Crystal & Space group & Theory & Result \\
\hline
trigonal Ta2Zr4CN5 & P3m1 & r²SCAN & unit cell volume 145.6 Å³; number of formula units Z 1 \\
orthorhombic SrSmO(BO3) & Amm2 & GGA-PBEsol & unit cell volume 193.8 Å³; number of atoms in the cell 14 \\
rhombohedral PdCu4Zn2Sn & R3m & r²SCAN & unit cell volume (hexagonal axes, Z = 3) 329.8 Å³ \\
orthorhombic La2Cu3Ga & Imm2 & r²SCAN & unit cell volume (Z = 2) 260.0 Å³ \\
rhombohedral ScGaN2 & R3m & PET-OMat-S (machine-learned potential) & unit cell volume (hexagonal axes) 317.3 Å³; number of formula units Z 6 \\
tetragonal HfIrIn5 & P4/mmm & GGA-PBEsol & unit cell volume 149.2 Å³; number of atoms in the cell 7 \\
rhombohedral NiPt & R-3m & GGA-PBEsol & unit cell volume (hexagonal axes) 77.99 Å³; number of atoms in the cell 6; volume per atom 13.00 Å³ \\
tetragonal SrNi2Ge2 & I4/mmm & AM05 & unit cell volume (Z = 2) 173.9 Å³; volume per atom 17.39 Å³ \\
cubic Sr4TiCr6O16 & I-43m & PBE+U & unit cell volume 1021 Å³; number of atoms in the cell 54 \\
rhombohedral Cu8ZnIn3 & R3m & r²SCAN & unit cell volume (hexagonal axes) 510.5 Å³; number of formula units Z 3; volume per atom 14.18 Å³ \\
monoclinic AlBN2 & Cm & SevenNet-l3i5 (machine-learned potential) & unit cell volume 73.46 Å³; number of formula units Z 2 \\
monoclinic ordered Al0.25Ga0.75SnS & Pm & r2SCAN+rVV10 & unit cell volume (12 atoms) 291.7 Å³; volume per atom 24.31 Å³ \\